First-principles data

[r²SCAN+U+rVV10] monoclinic Li1 Mg3 O5 V1 [Cm, #8]: magnetic moment = 0.00 μB per formula unit